Calculated properties

auricupride (Cu3Au)
functional: EAM (force field)
volume of the unit cell: 52.74 Å³
number of formula units Z: 1

UCdRb2Se4 (space group P2/m)
functional: r²SCAN+rVV10
volume of the unit cell (8 atoms): 239.8 Å³
volume per atom: 29.97 Å³

ZrS2 (space group P-3m1)
functional: r²SCAN+rVV10
volume of the unit cell (3 atoms): 68.47 Å³

Sn3InNb12 (space group Pmmm)
functional: DFT (PBEsol)
volume of the unit cell: 291.0 Å³
number of formula units Z: 1
volume per atom: 18.19 Å³

WBa3O6 (space group Fm-3m)
functional: DFT (r2SCAN)
volume of the unit cell: 694.0 Å³
number of formula units Z: 4

Mo3Zn2K2O12 (space group P21/c)
functional: r²SCAN+U
volume of the unit cell (76 atoms): 1222 Å³

La5YAu4Ag2 (space group I4mm)
functional: DFT (PBEsol)
volume of the unit cell (Z = 2): 608.8 Å³
volume per atom: 25.37 Å³

Co6MoNb (space group P-6m2)
functional: DFT (PBEsol)
volume of the unit cell (Z = 1): 90.30 Å³

PaBiK2O6 (space group P4/mmm)
functional: DFT (r2SCAN)
volume of the unit cell (10 atoms): 156.1 Å³
volume per atom: 15.61 Å³

IrV6Ge (space group Pm-3)
functional: hybrid DFT (HSE06)
volume of the unit cell: 105.4 Å³
number of formula units Z: 1

AlGa2InP2N2 (space group P2)
functional: DFT (r2SCAN)
volume of the unit cell (8 atoms): 131.1 Å³

orthorhombic tridymite (SiO2) (space group C2221)
functional: DFT (PBEsol)
volume of the unit cell (24 atoms): 365.9 Å³

Co (space group Fm-3m)
functional: DFT (PBEsol)
volume of the unit cell: 41.65 Å³
number of atoms in the cell: 4

TiVGeSi3 (space group C2)
functional: PET-MAD-S 1.6 (machine-learned potential)
volume of the unit cell: 163.2 Å³
number of formula units Z: 2

Sc2Te2Se (space group P63/mmc)
functional: DFT (r2SCAN)
volume of the unit cell (10 atoms): 285.9 Å³

Ti2CdC (space group R-3m)
functional: DFT (PBEsol)
volume of the unit cell (hexagonal axes, Z = 3): 173.5 Å³

RuN3O3I (space group P63mc)
functional: r²SCAN+D3(BJ)
volume of the unit cell (Z = 2): 329.1 Å³

PuI3 (space group Cmcm)
functional: rVV10
volume of the unit cell (Z = 4): 603.8 Å³

Al4Ni2TaTi (space group Pmm2)
functional: DFT (PBEsol)
volume of the unit cell (Z = 1): 114.0 Å³
volume per atom: 14.25 Å³

wulfenite (PbMoO4) (space group I41/a)
functional: PET-MAD-S 1.6 (machine-learned potential)
volume of the unit cell (24 atoms): 357.8 Å³

Bi5Ti3Rb (space group P6/mmm)
functional: r²SCAN+rVV10
volume of the unit cell (Z = 1): 265.7 Å³
volume per atom: 29.52 Å³

IrMgP2 (space group R3m)
functional: MACE-MPA-0 (machine-learned potential)
remark: doubtful: it relaxed to a cell whose proportions differ from the given one's by over 8%
volume of the unit cell (hexagonal axes, 12 atoms): 245.7 Å³
volume per atom: 20.47 Å³

CdLi2I4 (space group P-42m)
functional: DFT (r2SCAN)
volume of the unit cell: 260.5 Å³
number of atoms in the cell: 7

HfBa6O8 (space group Fm-3m)
functional: DFT (r2SCAN)
volume of the unit cell (Z = 4): 1246 Å³